HSE06 gives indium chromium gallium fluoride (InCrGaF$_6$) [C2] a cell volume (Z = 2) of 310.1 Å³.
r²SCAN gives Ba2BiCu3O6 [P4/mmm] a unit-cell volume (Z = 1) of 181.1 Å³ and a volume per atom of 15.09 Å³.